When Zn6Au2CuNb3 (space group Cmmm, No. 65) is calculated with HISS+SOC, the volume of the conventional unit cell (Z = 2) is 368.7 Å³.
When Hf2ZrSe6 (space group R-3) is calculated with r2SCAN+D3(BJ), the volume of the conventional unit cell (hexagonal axes, 27 atoms) is 681.0 Å³.
When Ti5Fe11O24 (space group P1, No. 1) is calculated with HSE06, the unit cell volume (40 atoms) is 412.4 Å³.
We ran PBE on WN (space group P63/mmc) and found that its conventional cell volume (Z = 2) is 40.87 Å³.
We ran r²SCAN on Nb3Sc3F20 (space group P1, No. 1) and found that its unit cell volume (26 atoms) is 371.3 Å³.
When Mo4W2NbHf (space group P4/mmm, No. 123) is calculated with r²SCAN, the cell volume V (Z = 1) is 131.6 Å³.
When InBPAs (space group R3m) is calculated with r²SCAN, the unit cell volume (hexagonal axes, Z = 3) is 234.2 Å³.
When rock-salt LaN (space group Fm-3m) is calculated with PET-OMat-S (machine-learned potential), the conventional cell volume (8 atoms) is 149.6 Å³.
We ran r²SCAN on CeCaF6 (space group Fm-3m, No. 225) and found that its unit-cell volume is 690.6 Å³ and its number of atoms in the cell is 32.
When Al4Cu5Ni (space group P3m1, No. 156) is calculated with HISS (remark: doubtful), the unit cell volume (10 atoms) is 134.5 Å³.
When WMoTaZrSi8 (space group P2, No. 3) is calculated with r²SCAN, the volume of the unit cell (Z = 1) is 173.9 Å³.
When CuAl2-type In2Ag is calculated with PBEsol, the cell volume V is 261.5 Å³, the number of atoms in the cell is 12 and the volume per atom is 21.79 Å³.
We ran AM05 on MnPbNaH6 (space group F-43m, No. 216) and found that its volume of the unit cell is 373.9 Å³ and its number of formula units Z is 4.
When In3Se4S (space group Cm) is calculated with r2SCAN+rVV10, the cell volume V is 1295 Å³ and the number of formula units Z is 6.
When CoCuYP2 (space group I-4m2, No. 119) is calculated with CHGNet 0.3.0 (machine-learned potential), the unit-cell volume is 145.2 Å³ and the number of atoms in the cell is 10.
We ran SCAN+rVV10 on hcp Ca and found that its volume of the unit cell (2 atoms) is 86.23 Å³.